Calculations on MoCu3 (Pmmn) with optPBE-vdW yield a cell volume (Z = 2) of 105.2 Å³.
With r²SCAN+rVV10, we obtain for layered hexagonal MgMoN2 a conventional cell volume (Z = 2) of 76.72 Å³.